Computed values

r²SCAN+rVV10 predicts that NaAg4S2I (Cm) has a unit cell volume of 705.3 Å³, a number of atoms in the cell of 32 and a volume per atom of 22.04 Å³.
DFT (r2SCAN) predicts that hexagonal GeSiTh (P-6m2, hexagonal) has a volume of the unit cell (Z = 1) of 64.80 Å³.
DFT (r2SCAN) gives tetragonal AgCu4Ga3Y2 (P-4m2, tetragonal) a conventional cell volume (10 atoms) of 172.3 Å³ and a volume per atom of 17.23 Å³.
PET-OMat-S (machine-learned potential) gives CoNiAl2 (P4/mmm) a unit cell volume (4 atoms) of 47.38 Å³ and a volume per atom of 11.85 Å³.
DFT-PBEsol gives CoVO4 (Cmmm) a cell volume V (12 atoms) of 107.8 Å³.
DFT (r2SCAN) predicts that orthorhombic BaBe2O3 (Cmcm, orthorhombic) has a cell volume (24 atoms) of 284.2 Å³.
DFT (r2SCAN) gives trigonal Al4LiY (P-3m1, trigonal) a volume of the unit cell of 230.9 Å³ and a number of atoms in the cell of 12.
DFT (r2SCAN) predicts that tetragonal CoNbY (I4/mmm, tetragonal) has a cell volume (Z = 4) of 239.9 Å³.
DFT (LDA) gives monoclinic Cd5Hg3Te8 (Pm, monoclinic) a volume of the unit cell of 533.5 Å³ and a number of formula units Z of 1.
DFT (r2SCAN) predicts that monoclinic C3Nb2Zr2 (C2/m, monoclinic) has a cell volume V of 193.3 Å³, a number of atoms in the cell of 14 and a volume per atom of 13.81 Å³.
WC gives hexagonal MoN2Ti (P-6m2, hexagonal) a unit-cell volume (Z = 1) of 45.18 Å³.
hybrid DFT (HSE06) predicts that tetragonal AgLaO4Ti (P4/nmm, tetragonal) has a cell volume (14 atoms) of 186.7 Å³.
r²SCAN+rVV10 gives tetragonal BaInOSr2 (P4/mmm, tetragonal) a volume of the conventional unit cell (Z = 1) of 147.3 Å³.
rev-vdW-DF2 gives orthorhombic AsClFeNi (Pmm2, orthorhombic) (remark: not the ground state) a unit-cell volume (Z = 1) of 71.40 Å³.
hybrid DFT (HSE06) gives rhombohedral Pb4Se3Te (R3m, rhombohedral) a cell volume V (hexagonal axes) of 969.5 Å³ and a number of atoms in the cell of 24.
r²SCAN+U gives monoclinic Fe4KO12P3 (P2_1/c, monoclinic) a conventional cell volume (Z = 4) of 1022 Å³.
N12 gives In4Al2NAs5 (P3m1) a unit cell volume of 285.3 Å³ and a number of formula units Z of 1.
r²SCAN+rVV10 predicts that orthorhombic CsMo2O8Y (Pccm, orthorhombic) has a conventional cell volume of 377.0 Å³, a number of atoms in the cell of 24 and a volume per atom of 15.71 Å³.
PET-MAD-S 1.6 (machine-learned potential) predicts that tetragonal Cl6InSeTl (I-4, tetragonal) has a conventional cell volume of 486.6 Å³ and a number of formula units Z of 2.
r²SCAN+rVV10 gives tetragonal CaLiP (P4/nmm, tetragonal) a unit-cell volume (Z = 2) of 114.2 Å³ and a volume per atom of 19.03 Å³.
r²SCAN+U gives monoclinic CoLi3Ni2O6 (C2/m, monoclinic) a unit cell volume of 198.5 Å³ and a number of formula units Z of 2.
MACE-MPA-0 (machine-learned potential) gives orthorhombic CuHgI4Li (P222, orthorhombic) a volume of the unit cell (Z = 1) of 260.8 Å³ and a volume per atom of 37.26 Å³.
DFT-PBEsol predicts that trigonal Al3Ba2O8Sc (P3, trigonal) has a unit cell volume (14 atoms) of 217.7 Å³.
r²SCAN+D3(BJ) predicts that MgCdAl4O8 (F-43m) has a unit cell volume of 554.9 Å³, a number of formula units Z of 4 and a volume per atom of 9.908 Å³.